DFT results

With r2SCAN, we obtain for La2RuPt3Si4 (P-4m2) (remark: metallic, and in good metals electrons carry most of the heat) a B/G of 1.92, a longitudinal sound velocity vL of 5.17 km s⁻¹, a shear wave velocity of 2.87 km s⁻¹, an average acoustic velocity of 3.19 km s⁻¹, a ΘD of 363 K and a minimum phonon thermal conductivity of 0.88 W/m·K.

Calculations on Hf4Cu2S (C2/m, monoclinic) with r2SCAN yield a shear modulus μ of 61.8 GPa, a Young's modulus (Y) of 162 GPa, a ν of 0.31, a crystallographic density Dx of 11.5 g/cm3, a bulk modulus of 140 GPa and a universal anisotropy index A^U of 1.0.

Calculations on Ni2CrS4 (Imma) with r2SCAN yield an incompressibility of 86 GPa.

Calculations on zirconium(IV) sulfide (Fm-3m, cubic) with LAK yield a mean atomic volume of 21.0 Å^3/atom.